First-principles data

crystal & symmetry & functional & remark & result \\
\hline
CdI2-type HfSe2 & - & r2SCAN+rVV10 & - & volume of the unit cell 75.57 Å³; number of atoms in the cell 3 \\
Li2ZnCl4 & Fd-3m, cubic & r²SCAN & - & volume of the unit cell (Z = 8) 1098 Å³ \\
chalcopyrite CdSiAs2 & - & HSE06 & - & volume of the unit cell 383.5 Å³; number of formula units Z 4 \\
TiPb2NbO6 & Pmm2, orthorhombic & r²SCAN & - & volume of the unit cell 128.8 Å³; number of atoms in the cell 10 \\
CuPt-type InGaAs2 & - & PET-OMAD-S (machine-learned potential) & - & volume of the unit cell (hexagonal axes) 306.1 Å³; number of formula units Z 3 \\
MoHgB & Imma, orthorhombic & r²SCAN & - & volume of the unit cell 173.3 Å³; number of atoms in the cell 12 \\
ZrTiSnS6 & P3m1, trigonal & r2SCAN+D3(BJ) & - & volume of the unit cell 194.8 Å³; number of atoms in the cell 9 \\
CuHgSeI & Pc, monoclinic & r2SCAN+rVV10 & - & volume of the unit cell 214.5 Å³; number of formula units Z 2; volume per atom 26.81 Å³ \\
LaZn2InAs & P4/nmm & PET-OMat-S (machine-learned potential) & - & volume of the unit cell (10 atoms) 224.4 Å³ \\
AlSiCN & P3m1, trigonal & PBEsol & - & volume of the unit cell (Z = 1) 41.68 Å³ \\
Si-II & - & MS2 & doubtful: it relaxed to a cell whose proportions differ from the given one's by over 8% & volume of the unit cell 60.54 Å³; number of atoms in the cell 4; volume per atom 15.13 Å³ \\
C2F4 & P2_1/c, monoclinic & PET-MAD-S 1.6+D3(BJ) (machine-learned potential) & - & volume of the unit cell (12 atoms) 142.4 Å³ \\
Li2GaAlSe4 & I-42m & r2SCAN+D3(BJ) & - & volume of the unit cell 361.8 Å³; number of formula units Z 2 \\
BaPdBi & P-6m2, hexagonal & r2SCAN+rVV10 & - & volume of the unit cell (Z = 1) 93.30 Å³ \\
Cd2HgS3 & P3m1, trigonal & Stillinger-Weber (force field) & - & volume of the unit cell (6 atoms) 149.6 Å³; volume per atom 24.93 Å³ \\
Ti2CCl2 MXene & - & r2SCAN+rVV10 & - & volume of the unit cell 77.05 Å³; number of formula units Z 1 \\
NaCl-type CsBr & - & PBEsol & - & volume of the unit cell (8 atoms) 373.4 Å³; volume per atom 46.67 Å³ \\
Ca2Cu3Si & R-3m, rhombohedral & SG4 & - & volume of the unit cell (hexagonal axes, 18 atoms) 300.9 Å³ \\
Pb3HfTi2O9 & P4/mmm, tetragonal & SevenNet-l3i5 (machine-learned potential) & - & volume of the unit cell (15 atoms) 197.9 Å³ \\
Na2GeTe4 & P21/c & HSEsol & - & volume of the unit cell 908.9 Å³; number of atoms in the cell 28 \\
Ag3(PF6)F2 & C222 & r2SCAN+rVV10 & - & volume of the unit cell (24 atoms) 358.8 Å³ \\
HfZrTiS6 & R3 & rVV10 & - & volume of the unit cell (hexagonal axes) 588.4 Å³; number of atoms in the cell 27; volume per atom 21.79 Å³ \\
HfTa3C2O2 & P3m1, trigonal & PBE & - & volume of the unit cell (Z = 1) 93.75 Å³ \\
Au3TaSSe3 & R3m, rhombohedral & PBEsol & - & volume of the unit cell (hexagonal axes) 638.4 Å³; number of atoms in the cell 24 \\